Computed values

- Li2AuF6 [P42/mnm]: DFT (r2SCAN) magnetic moment 0.00 μB/formula unit
- Ru1 Sc6 Se2 [P-62m]: DFT (PBEsol) total magnetic moment 0.00 μB per formula unit